We ran r2SCAN+rVV10 on Sr<sub>5</sub>As<sub>2</sub>P<sub>6</sub> (space group C2/m, monoclinic) and found that its vibrational entropy (50 K) is 46 J/(mol K), its vibrational entropy (100 K) is 143 J/(mol K), its vibrational entropy (200 K) is 306 J/(mol K), its vibrational entropy (298 K) is 419 J/(mol K), its vibrational entropy (600 K) is 636 J/(mol K) and its vibrational entropy (1000 K) is 798 J/(mol K).
We ran r²SCAN on RhAsS (space group P213) and found that its vibrational entropy (50 K) is 2.7 J/(mol K), its vibrational entropy (100 K) is 15.3 J/(mol K), its vibrational entropy (200 K) is 46.2 J/(mol K), its vibrational entropy (298 K) is 70.8 J/(mol K), its vibrational entropy (600 K) is 119.7 J/(mol K) and its vibrational entropy (1000 K) is 157.2 J/(mol K).
We ran r²SCAN on Rb<sub>2</sub>Sr<sub>2</sub>C<sub>3</sub>O<sub>9</sub> (space group I2<sub>1</sub>3, cubic) and found that its vibrational entropy (50 K) is 48 J/(mol K), its vibrational entropy (100 K) is 141 J/(mol K), its vibrational entropy (200 K) is 285 J/(mol K), its vibrational entropy (298 K) is 386 J/(mol K), its vibrational entropy (600 K) is 600 J/(mol K) and its vibrational entropy (1000 K) is 781 J/(mol K).
We ran r²SCAN on AlAg<sub>6</sub>F<sub>12</sub> (space group R-3, rhombohedral) and found that its vibrational entropy (50 K) is 89 J/(mol K), its vibrational entropy (100 K) is 228 J/(mol K), its vibrational entropy (200 K) is 454 J/(mol K), its vibrational entropy (298 K) is 616 J/(mol K), its vibrational entropy (600 K) is 927 J/(mol K) and its vibrational entropy (1000 K) is 1165 J/(mol K).
We ran r2SCAN+U on Sm<sub>2</sub>CoS<sub>2</sub>O<sub>14</sub>Te<sub>2</sub> (space group P-1, triclinic) and found that its vibrational entropy (50 K) is 40 J/(mol K), its vibrational entropy (100 K) is 128 J/(mol K), its vibrational entropy (200 K) is 296 J/(mol K), its vibrational entropy (298 K) is 430 J/(mol K), its vibrational entropy (600 K) is 724 J/(mol K) and its vibrational entropy (1000 K) is 972 J/(mol K).
We ran r2SCAN+rVV10 on LiRbSe (space group P4/nmm, tetragonal) and found that its vibrational entropy (50 K) is 17.1 J/(mol K), its vibrational entropy (100 K) is 44.4 J/(mol K), its vibrational entropy (200 K) is 84.6 J/(mol K), its vibrational entropy (298 K) is 111.6 J/(mol K), its vibrational entropy (600 K) is 162.0 J/(mol K) and its vibrational entropy (1000 K) is 199.8 J/(mol K).
When beta-FeB (space group Pnma, orthorhombic) is calculated with r²SCAN, the vibrational entropy (50 K) is 0.6 J/(mol K), the vibrational entropy (100 K) is 4.8 J/(mol K), the vibrational entropy (200 K) is 17.8 J/(mol K), the vibrational entropy (298 K) is 30.2 J/(mol K), the vibrational entropy (600 K) is 59.0 J/(mol K) and the vibrational entropy (1000 K) is 83.0 J/(mol K). In the lab, FeB (Pnma) shows a standard entropy of 27.7 J/(mol K).
We ran r²SCAN on HfMgN<sub>2</sub> (space group I4<sub>1</sub>/amd, tetragonal) and found that its vibrational entropy (50 K) is 4.0 J/(mol K), its vibrational entropy (100 K) is 16.0 J/(mol K), its vibrational entropy (200 K) is 45.6 J/(mol K), its vibrational entropy (298 K) is 72.4 J/(mol K), its vibrational entropy (600 K) is 132.0 J/(mol K) and its vibrational entropy (1000 K) is 180.8 J/(mol K).
When SnGa<sub>4</sub>Sb<sub>2</sub>Te (space group I-42m, tetragonal) is calculated with r2SCAN+rVV10, the vibrational entropy (50 K) is 49.6 J/(mol K), the vibrational entropy (100 K) is 125.6 J/(mol K), the vibrational entropy (200 K) is 238.4 J/(mol K), the vibrational entropy (298 K) is 312.8 J/(mol K), the vibrational entropy (600 K) is 448.8 J/(mol K) and the vibrational entropy (1000 K) is 549.6 J/(mol K).
We ran r²SCAN on chalcopyrite FeCuS<sub>2</sub> and found that its vibrational entropy (50 K) is 13.2 J/(mol K), its vibrational entropy (100 K) is 39.2 J/(mol K), its vibrational entropy (200 K) is 85.2 J/(mol K), its vibrational entropy (298 K) is 119.2 J/(mol K), its vibrational entropy (600 K) is 185.2 J/(mol K) and its vibrational entropy (1000 K) is 235.2 J/(mol K). In experiments on it, the standard entropy is 31.15 cal/(mol K) (chalcopyrite, 298 K).
When CuSnF6 (space group C2/c) is calculated with r²SCAN, the vibrational entropy (50 K) is 16.8 J/(mol K), the vibrational entropy (100 K) is 56.8 J/(mol K), the vibrational entropy (200 K) is 135.2 J/(mol K), the vibrational entropy (298 K) is 196.8 J/(mol K), the vibrational entropy (600 K) is 322.4 J/(mol K) and the vibrational entropy (1000 K) is 421.6 J/(mol K).
We ran r2SCAN+rVV10 on BeZn<sub>3</sub>Te<sub>4</sub> (space group I-42m, tetragonal) and found that its vibrational entropy (50 K) is 44.0 J/(mol K), its vibrational entropy (100 K) is 116.0 J/(mol K), its vibrational entropy (200 K) is 223.2 J/(mol K), its vibrational entropy (298 K) is 295.2 J/(mol K), its vibrational entropy (600 K) is 429.6 J/(mol K) and its vibrational entropy (1000 K) is 530.4 J/(mol K).